When Li2NiMn3O8 [P4_332] is calculated with r2SCAN+U, the volume expansion on Li insertion, relative to the empty host is 6.2 %, the average voltage for complete lithium deintercalation is 4.85 V, the average binding energy of lithium to the host lattice is 4.85 eV, the E_hull of the fully Li-depleted phase (that phase excluded from the hull) is 120 meV per atom and the largest linear strain after removal of all lithium is 2.0 %.